DFT results

Ba4MgSn [P4/mmm]; r²SCAN; average volume per atom: 49 Å³/atom